DFT results

Zn2ScAl3O8 (space group R-3m)
functional: PBEsol
unit-cell volume (hexagonal axes, Z = 3): 421.2 Å³

tetragonal ErCu2PuO2S2 (space group P4mm)
functional: r2SCAN
unit-cell volume (8 atoms): 122.2 Å³

BaSiN2 (space group R3m)
functional: PBE+D3(BJ)
unit-cell volume (hexagonal axes, 12 atoms): 188.7 Å³

monoclinic C4H14N2O10Te2V2 (space group P21/c)
functional: r2SCAN+U+rVV10
unit-cell volume: 652.1 Å³
number of atoms in the cell: 68
volume per atom: 9.590 Å³

cubic Mg4Te3Se (space group P-43m)
functional: LDA
unit-cell volume: 242.6 Å³
number of formula units Z: 1

AlP3O9 (space group P-6c2)
functional: r2SCAN
unit-cell volume: 338.8 Å³
number of formula units Z: 2
volume per atom: 13.03 Å³

monoclinic Ti4PtNi3Si4 (space group Pm)
functional: PBEsol
unit-cell volume (12 atoms): 158.9 Å³
volume per atom: 13.24 Å³

L10 FePd
functional: MEAM (force field)
unit-cell volume (2 atoms): 27.30 Å³

orthorhombic BaLaAl8 (space group Cmmm)
functional: PET-OMAD-S (machine-learned potential)
unit-cell volume: 434.5 Å³
number of formula units Z: 2

tetragonal LiCrPO4 (space group I-4)
functional: PET-OMat-S (machine-learned potential)
unit-cell volume: 176.9 Å³
number of atoms in the cell: 14

orthorhombic InAl3N4 (space group Pmm2)
functional: PET-OMAD-S+D3(BJ) (machine-learned potential)
unit-cell volume: 90.99 Å³
number of formula units Z: 1

orthorhombic TaVNbCN2 (space group Amm2)
functional: PET-OMat-S (machine-learned potential)
unit-cell volume: 263.4 Å³
number of atoms in the cell: 24